Calculated properties

- Ca<sub>2</sub>SiS<sub>4</sub> (Pnma), vanadium-for-calcium substitution, growth environment most conducive to this defect, lattice site 4c (0.23, 0.25, 0.48): r²SCAN with HSE06 band edges energy of defect formation with the Fermi level at the gap centre 0.77 eV
- AgZnAsO<sub>4</sub> (I-4), Li<sub>Zn</sub> defect, μ<sub>i</sub> fixed by the host's decomposition phases: r²SCAN with HSE06 band edges (remark: further charges may be stable) energy of defect formation with the Fermi level at the gap centre 0.90 eV
- Ag<sub>2</sub>In<sub>2</sub>TeSe<sub>3</sub> (C2), F<sub>Te</sub> defect, under the most favorable growth conditions for the defect: r²SCAN+rVV10 with HSE06 band edges energy of defect formation with the Fermi level at the gap centre 1.18 eV
- chalcopyrite CuBS<sub>2</sub>, V<sub>S</sub> defect, under the most favorable growth conditions for the defect: r²SCAN with HSE06 band edges (remark: further charges may be stable) energy of defect formation with the Fermi level at the gap centre 2.65 eV
- VRuAs (F-43m), Se<sub>As</sub> defect, under the most favorable growth conditions for the defect: r²SCAN with HSE06 band edges (remark: further charges may be stable) energy of defect formation with the Fermi level at the gap centre 1.23 eV
- ordered CdSe<sub>0.25</sub>S<sub>0.75</sub> (Pmn2<sub>1</sub>), Ho<sub>Cd</sub> defect, Wyckoff position 2a at (0, 0.16, 0), chemical potentials most favourable to the defect: r²SCAN+rVV10 with HSE06 band edges energy of defect formation with the Fermi level at the gap centre 0.34 eV
- Cu<sub>2</sub>HgSiTe<sub>2</sub>S<sub>2</sub> (C2), V<sub>S</sub> defect, under the most favorable growth conditions for the defect: r²SCAN with HSE06 band edges (remark: further charges may be stable) energy of defect formation with the Fermi level at the gap centre 0.95 eV
- Cu<sub>6</sub>TaNbSe<sub>8</sub> (F-43m), W<sub>Ta</sub> defect, under the most favorable growth conditions for the defect: r²SCAN with HSE06 band edges (remark: further charges may be stable) energy of defect formation with the Fermi level at the gap centre 0.30 eV